{"compound": "orthorhombic Mg3Ir4Sn intermetallic", "space_group": "Pmmm", "method": "r²SCAN", "computed E_g^SOC [eV]": 0.00}
{"compound": "Sc6CoSn2", "space_group": "P-62m", "method": "r²SCAN", "computed E_g^SOC [eV]": 0.00}
{"compound": "tetragonal LaGaSn2 intermetallic", "space_group": "P4/mmm", "method": "r²SCAN", "computed E_g^SOC [eV]": 0.00}
{"compound": "hexagonal HfZrPd4In2 intermetallic", "space_group": "P-6m2", "method": "r²SCAN", "computed E_g^SOC [eV]": 0.00}
{"compound": "tetragonal CrCoPt2 intermetallic", "space_group": "P4/mmm", "method": "r²SCAN", "computed E_g^SOC [eV]": 0.00}
{"compound": "monoclinic CeTh2PuS4 (cerium thorium plutonium sulfide)", "space_group": "P2/m", "method": "r²SCAN", "computed E_g^SOC [eV]": 0.00}
{"compound": "In1.75Ga5.25Te10", "space_group": "R32", "system": "disordered solid solution", "method": "HSE", "computed E_g^SOC [eV]": 1.57, "computed minimum vertical gap between the valence and conduction bands [eV]": 1.66, "computed bandgap bowing coefficient b [eV]": -0.01}
{"compound": "rhombohedral InSbTe2", "space_group": "R3m", "method": "HSE", "computed E_g^SOC [eV]": 0.00}
{"compound": "La8IrPt5", "space_group": "I-4", "method": "r²SCAN", "computed E_g^SOC [eV]": 0.00}
{"compound": "tetragonal Ca8Pd5Pt intermetallic", "space_group": "I-4", "method": "r²SCAN", "computed E_g^SOC [eV]": 0.00}
{"compound": "monoclinic MgAuZn3 intermetallic", "space_group": "P21/m", "method": "r²SCAN", "computed E_g^SOC [eV]": 0.00}
{"compound": "orthorhombic Sc2Ni2Sn intermetallic", "space_group": "Cmmm", "method": "r²SCAN", "computed E_g^SOC [eV]": 0.00}
{"compound": "tetragonal La2Au3ZnGe4 (lanthanum gold zinc germanide)", "space_group": "P-4m2", "method": "r²SCAN", "computed E_g^SOC [eV]": 0.00}
{"compound": "cubic Cs2AgAuCl6 (cesium silver gold chloride)", "space_group": "Fm-3m", "method": "HSE", "computed E_g^SOC [eV]": 0.00}
{"compound": "Sr3Mg2Sb4", "space_group": "C2/m", "method": "HSE", "computed E_g^SOC [eV]": 0.00}
{"compound": "Cr3Ta8O24", "space_group": "Imm2", "method": "r²SCAN+U", "computed E_g^SOC [eV]": 0.00}